| Formula | Functional | Remark | Result |
|---|---|---|---|
| KH(110) covered by MoO3(100) | r2SCAN+rVV10 | - | work per unit area to separate the interface into two free surfaces 0.569 J/m²; closest atomic contact across the interface 2.67 Å; interface dipole (ID) 2.47 eV |
| Au(100) covered by MoN(10-10) | r2SCAN+rVV10 | - | work per unit area to separate the interface into two free surfaces 2.28 J/m²; closest atomic contact across the interface 2.16 Å; contact potential difference Φ(film) − Φ(substrate) -0.894 eV |
| RbBr(100) covered by HfS3(001) | r2SCAN+rVV10 | - | work per unit area to separate the interface into two free surfaces 0.24 J/m²; closest atomic contact across the interface 3.68 Å; interface dipole (ID) 0.10 eV |
| Ta(110) on HfO2(001) (baddeleyite structure) | r2SCAN+rVV10 | this method failed a lab check: a work of adhesion's change between two substrates | reversible work per unit area to separate the interface into two free surfaces 2.44 J/m²; metal–substrate work of adhesion Wa (not exceeding 2σ_metal) 2.44 J/m²; equilibrium contact angle 98.4 ° |
| Fm-3m Mg2Si(110) on I41/amd YPO4(100) | r2SCAN+rVV10 | - | work per unit area to separate the interface into two free surfaces 1.07 J/m²; closest atomic contact across the interface 2.06 Å; interface dipole (ID) 0.22 eV |
| MgF2(100) covered by NaAlF4(010), coincidence cell 2 | r2SCAN+rVV10 | - | work per unit area to separate the interface into two free surfaces 0.253 J/m²; closest atomic contact across the interface 2.31 Å; interface dipole (ID) -0.519 eV |
| In(101)/rock salt-structured TaC(001) | r2SCAN+rVV10 | - | reversible work per unit area to separate the interface into two free surfaces 1.20 J/m²; metal–substrate work of adhesion Wa (not exceeding 2σ_metal) 1.03 J/m²; equilibrium contact angle 0 °; interface spacing 2.73 Å |
| P63/mmc Sr(0001) on Pnma GeSe(001) | r2SCAN+rVV10 | this method failed a lab check: work of separation | work per unit area to separate the interface into two free surfaces 3.43 J/m² |
| K3As(0001) covered by hexagonal BN(0001) | r2SCAN+rVV10 | - | work per unit area to separate the interface into two free surfaces 0.199 J/m²; closest atomic contact across the interface 3.16 Å; interface dipole (ID) -0.165 eV |
| LaCuOSe(101) covered by Ru(10-11) | r2SCAN+rVV10 | this method failed a lab check: work of separation | work per unit area to separate the interface into two free surfaces 2.10 J/m² |
| LuRh2(111) covered by Pt3Te4(0001) | r2SCAN+rVV10 | - | work per unit area to separate the interface into two free surfaces 2.24 J/m²; closest atomic contact across the interface 2.49 Å; contact potential difference Φ(film) − Φ(substrate) 0.91 eV |
| Cu2CdSiSe4(110) covered by LiTl(100) | r2SCAN+rVV10 | this method failed a lab check: work of separation | work per unit area to separate the interface into two free surfaces 0.91 J/m² |
| LaSeF(10-10) covered by MoSi2(101) | r2SCAN+rVV10 | this method failed a lab check: work of separation | work per unit area to separate the interface into two free surfaces 0.44 J/m² |
| FePt(001) covered by NbO(100) | r2SCAN+rVV10 | - | work per unit area to separate the interface into two free surfaces 4.26 J/m²; closest atomic contact across the interface 2.06 Å; contact potential difference Φ(film) − Φ(substrate) -1.09 eV |
| InGaZnO4(11-20) covered by Ni2Ge(101) | r2SCAN+rVV10 | this method failed a lab check: work of separation | work per unit area to separate the interface into two free surfaces 1.50 J/m² |
| SrZnF4(101) covered by PdHg(101) | r2SCAN+rVV10 | this method failed a lab check: work of separation | work per unit area to separate the interface into two free surfaces 0.64 J/m² |
| Ca4Al6O13(100) covered by Au(100) | r2SCAN+rVV10 | this method failed a lab check: work of separation | work per unit area to separate the interface into two free surfaces 0.62 J/m² |
| RbLuO2(10-14) covered by MoSe2(0001), coincidence cell 2 | r2SCAN+rVV10 | - | work per unit area to separate the interface into two free surfaces 0.361 J/m²; closest atomic contact across the interface 3.35 Å; interface dipole (ID) 0.712 eV |
| CdO(100) covered by NdSb(100), coincidence cell 2 | r2SCAN+rVV10 | this method failed a lab check: work of separation | work per unit area to separate the interface into two free surfaces 1.10 J/m² |
| I41/a HfGeO4(112) on C2/c Y2SiO5(10-1) | r2SCAN+rVV10 | - | work per unit area to separate the interface into two free surfaces 1.57 J/m²; closest atomic contact across the interface 1.81 Å; interface dipole (ID) 0.275 eV |
| GaP(110) covered by LaScO3(100) | r2SCAN+rVV10 | - | work per unit area to separate the interface into two free surfaces 1.30 J/m²; closest atomic contact across the interface 1.95 Å; interface dipole (ID) -1.43 eV |
| P6/mmm HfB2(10-11) on P63/mmc WSe2(0001) | r2SCAN+rVV10 | this method failed a lab check: work of separation | work per unit area to separate the interface into two free surfaces 0.792 J/m² |
| P42/mnm MoO2(101) on P2/c GdTaO4(001) | r2SCAN+rVV10 | this method failed a lab check: work of separation | work per unit area to separate the interface into two free surfaces 2.17 J/m² |
| Ca3Ti2O7(100) covered by Nb(100) | r2SCAN+rVV10 | this method failed a lab check: work of separation | work per unit area to separate the interface into two free surfaces 1.86 J/m² |